Within DFT (PBEsol), Cd₄SbAsI₂ (I4̄, #82) is found to have a polycrystalline longitudinal elastic wave velocity v_l of 2.830 km/s, a shear sound speed (polycrystalline) of 1.320 km/s and an elastic Debye temperature θ_D of 135.6 K.

Ni₃Co₃FeMn (C2/m, #12) (constrained to the MnFePd₃Ni₃ lattice) was studied in DFT (PBEsol), where its polycrystalline longitudinal elastic wave velocity v_l equals 4.675 km/s, its shear sound speed (polycrystalline) equals 2.724 km/s and its elastic Debye temperature θ_D equals 387.2 K.